When Ga3ZnSc3Ge2 (space group P-62m) is calculated with MACE-MPA-0 (machine-learned potential), the G_VRH is 34.50 GPa, the VRH Young's modulus is 91.14 GPa, the C11 is 117.4 GPa, the C12 is 75.49 GPa, the C13 is 57.63 GPa and the C33 is 147.3 GPa.
We ran PBEsol on TaNbO5 (space group P4/nmm) and found that its G_VRH is 47.47 GPa, its VRH Young's modulus is 125.7 GPa, its C11 is 209.2 GPa, its C12 is 102.7 GPa and its C13 is 70.72 GPa.
When PdBaO3 (space group R-3) is calculated with PET-OMat-S (machine-learned potential), the G_VRH is 23.76 GPa, the VRH Young's modulus is 65.44 GPa, the C11 is 138.7 GPa, the C12 is 104.7 GPa, the C13 is 58.96 GPa and the C33 is 104.1 GPa.
We ran PBEsol on LaCoPoO6 (space group P312) and found that its G_VRH is 52.98 GPa, its VRH Young's modulus is 141.1 GPa, its C11 is 237.9 GPa, its C12 is 122.1 GPa and its C13 is 99.44 GPa.
We ran PET-OMat-S (machine-learned potential) on InNi2Cu2Lu (space group P-4m2) and found that its G_VRH is 51.20 GPa, its VRH Young's modulus is 134.3 GPa, its C11 is 193.3 GPa, its C12 is 71.33 GPa, its C13 is 92.75 GPa and its C33 is 171.2 GPa.
We ran SevenNet-0 (machine-learned potential) on SnZr2 (space group P63/mmc) (keeping the Ti2Sn lattice) and found that its G_VRH is 53.85 GPa, its VRH Young's modulus is 150.6 GPa, its C11 is 359.5 GPa, its C12 is 260.9 GPa, its C13 is 145.0 GPa and its C33 is 402.1 GPa.
We ran PET-OMat-S (machine-learned potential) on In2B2As3P (space group Fmm2) and found that its G_VRH is 35.63 GPa, its VRH Young's modulus is 92.77 GPa, its Poisson's ratio (Hill) is 0.302, its Vickers hardness H_V from an empirical formula is 5.381 GPa, its polycrystalline P-wave velocity is 4.899 km s⁻¹ and its transverse sound velocity v_t of the polycrystalline aggregate is 2.611 km s⁻¹.
When Mo4WNb2 (space group Fmm2) is calculated with PET-OMAD-S (machine-learned potential), the G_VRH is 78.81 GPa, the VRH Young's modulus is 212.2 GPa, the Poisson's ratio (Hill) is 0.346, the polycrystalline P-wave velocity is 5.466 km s⁻¹, the transverse sound velocity v_t of the polycrystalline aggregate is 2.651 km s⁻¹ and the Debye characteristic temperature from elastic data is 352.4 K.
When SnMnAg2S4 (space group I-4) is calculated with PET-OMat-S (machine-learned potential), the G_VRH is 14.47 GPa, the VRH Young's modulus is 39.78 GPa, the Poisson's ratio (Hill) is 0.374, the polycrystalline P-wave velocity is 4.003 km s⁻¹, the transverse sound velocity v_t of the polycrystalline aggregate is 1.794 km s⁻¹ and the Debye characteristic temperature from elastic data is 209.2 K.
We ran PET-OMat-S (machine-learned potential) on LiIrNb (space group P-62m) and found that its G_VRH is 44.86 GPa, its VRH Young's modulus is 123.4 GPa, its C11 is 232.7 GPa, its C12 is 131.0 GPa, its C13 is 123.5 GPa and its C33 is 264.9 GPa.
We ran SevenNet-0 (machine-learned potential) on Ag2Cu6Ge (space group Imm2) and found that its G_VRH is 26.87 GPa, its VRH Young's modulus is 74.71 GPa, its highest Gamma-point phonon wavenumber of the calculated cell is 204.8 cm-1, its energy of mixing ΔE_mix (reference states: Cu8Ge and Ag8Ge, both in space group I4/mmm) is 49.56 meV atom⁻¹, its Poisson's ratio (Hill) is 0.390 and its polycrystalline P-wave velocity is 4.082 km s⁻¹.
We ran PBEsol on Ba2Bi2O2Se3 (space group C2/m) and found that its G_VRH is 23.37 GPa, its VRH Young's modulus is 59.17 GPa, its highest Gamma-point phonon wavenumber of the calculated cell is 517.6 cm-1, its Poisson's ratio (Hill) is 0.266, its polycrystalline P-wave velocity is 3.268 km s⁻¹ and its transverse sound velocity v_t of the polycrystalline aggregate is 1.845 km s⁻¹.
When RhNbZr2 (space group P4/mmm) is calculated with PET-OMAD-S (machine-learned potential) (remark: doubtful: the cell is unstable against strain in DFT), the G_VRH is 38.79 GPa, the VRH Young's modulus is 106.3 GPa, the C11 is 180.1 GPa, the C12 is 141.7 GPa, the C13 is 96.14 GPa and the C33 is 200.5 GPa.
When TiMg8Si3O16 (space group Pm) is calculated with rigid-ion Morse (force field), the G_VRH is 54.91 GPa, the VRH Young's modulus is 142.5 GPa, the Poisson's ratio (Hill) is 0.298, the polycrystalline P-wave velocity is 7.726 km s⁻¹, the transverse sound velocity v_t of the polycrystalline aggregate is 4.147 km s⁻¹ and the Debye characteristic temperature from elastic data is 623.3 K.
When ordered Rb1.5K0.5CuSb (space group Pm) is calculated with PET-MAD-S 1.6+D3(BJ) (machine-learned potential) (remark: doubtful: it relaxed to a cell whose proportions differ from the given one's by over 8%), the G_VRH is 7.01 GPa, the VRH Young's modulus is 18.75 GPa, the Poisson's ratio (Hill) is 0.338, the polycrystalline P-wave velocity is 2.645 km s⁻¹, the transverse sound velocity v_t of the polycrystalline aggregate is 1.309 km s⁻¹ and the Debye characteristic temperature from elastic data is 135.3 K.
When ZnTeO4 (space group P2/c) is calculated with PET-OMAD-S (machine-learned potential), the G_VRH is 57.00 GPa, the VRH Young's modulus is 149.8 GPa, the Poisson's ratio (Hill) is 0.314, the polycrystalline P-wave velocity is 5.839 km s⁻¹, the transverse sound velocity v_t of the polycrystalline aggregate is 3.039 km s⁻¹ and the Debye characteristic temperature from elastic data is 448.3 K.